DFT results

crystal & space group & functional & result \\
\hline
I6Rb2Si & Fm-3m, No. 225 & r2SCAN+rVV10 & cell volume 1406 Å³; number of formula units Z 4 \\
Ag3Sn & Imm2, No. 44 & PET-MAD-S 1.6 (machine-learned potential) & cell volume 151.8 Å³; number of atoms in the cell 8; volume per atom 18.97 Å³ \\